r²SCAN + spin-orbit coupling predicts that scandium oxide in R3̄ has a spin-orbit-induced spin splitting in the valence band of 0.00 meV, a valence-band spin-splitting coefficient α of 0.00 eV Å, an energy separation of the spin-split conduction bands of 0.00 meV and a CB spin-splitting coefficient α of 0.00 eV Å.
r²SCAN + spin-orbit coupling gives K₂HfH₆ in P6̄2m a spin-orbit-induced spin splitting in the valence band of 0.00 meV, a valence-band spin-splitting coefficient α of 0.06 eV Å and an energy separation of the spin-split conduction bands of 95 meV.
r²SCAN + spin-orbit coupling predicts that Ag2Hf3OF12 in R-3m has a spin-orbit-induced spin splitting in the valence band of 0.00 meV, a valence-band spin-splitting coefficient α of 0.00 eV Å, an energy separation of the spin-split conduction bands of 0.00 meV and a CB spin-splitting coefficient α of 0.00 eV Å.
r²SCAN + spin-orbit coupling gives Ag₂Zn₃F₈ in C2/m a spin-orbit-induced spin splitting in the valence band of 0.00 meV, a valence-band spin-splitting coefficient α of 0.00 eV Å, an energy separation of the spin-split conduction bands of 0.00 meV and a CB spin-splitting coefficient α of 0.00 eV Å.
r²SCAN + spin-orbit coupling gives MgSbAsO₆ in P3̄1c a spin-orbit-induced spin splitting in the valence band of 0.00 meV, a valence-band spin-splitting coefficient α of 0.00 eV Å, an energy separation of the spin-split conduction bands of 0.00 meV and a CB spin-splitting coefficient α of 0.00 eV Å.
r²SCAN + spin-orbit coupling predicts that C₈H₁₀N₄O₄S in P1̄ has a spin-orbit-induced spin splitting in the valence band of 0.00 meV, a valence-band spin-splitting coefficient α of 0.00 eV Å, an energy separation of the spin-split conduction bands of 0.00 meV and a CB spin-splitting coefficient α of 0.00 eV Å.
r²SCAN + spin-orbit coupling gives TiGeTe₄ in Cmc2₁ a spin-orbit-induced spin splitting in the valence band of 31 meV, a valence-band spin-splitting coefficient α of 0.73 eV Å and an energy separation of the spin-split conduction bands of 5 meV.
r²SCAN + spin-orbit coupling gives RbGaSi₃O₈ in P1̄ a spin-orbit-induced spin splitting in the valence band of 0.00 meV, a valence-band spin-splitting coefficient α of 0.00 eV Å, an energy separation of the spin-split conduction bands of 0.00 meV and a CB spin-splitting coefficient α of 0.00 eV Å.
r²SCAN + spin-orbit coupling predicts that Ba₂Ag₂ZnO₂Se₂ in I4/mmm has a spin-orbit-induced spin splitting in the valence band of 0.00 meV, a valence-band spin-splitting coefficient α of 0.00 eV Å, an energy separation of the spin-split conduction bands of 0.00 meV and a CB spin-splitting coefficient α of 0.00 eV Å.
r²SCAN + spin-orbit coupling predicts that C₆H₆BIO₂ in P1̄ has a spin-orbit-induced spin splitting in the valence band of 0.00 meV, a valence-band spin-splitting coefficient α of 0.00 eV Å, an energy separation of the spin-split conduction bands of 0.00 meV and a CB spin-splitting coefficient α of 0.00 eV Å.
r²SCAN + spin-orbit coupling predicts that CaPb(CO₃)₂ in R3̄ has a spin-orbit-induced spin splitting in the valence band of 0.00 meV, a valence-band spin-splitting coefficient α of 0.00 eV Å, an energy separation of the spin-split conduction bands of 0.00 meV and a CB spin-splitting coefficient α of 0.00 eV Å.
r²SCAN + spin-orbit coupling predicts that C₁₀H₁₂O₄S in P2₁ has a spin-orbit-induced spin splitting in the valence band of 0.00 meV and an energy separation of the spin-split conduction bands of 0.00 meV.